Crystal & Space group & Functional & Computed band gap [eV] & observed \\
\hline
Th₂IrP₂ & I4/mmm, tetragonal & DFT (r2SCAN) & 0.00 & - \\
BiPdSe & P213 & r²SCAN+rVV10 & 0.00 & band gap = 0 eV (a metal, no gap) \\
Mg₂CuAl₃ & P6₃/mmc, hexagonal & DFT (r2SCAN) & 0.00 & - \\
Na₂TiTeO₆ & P2₁/c, monoclinic & DFT (r2SCAN) & 2.53 & - \\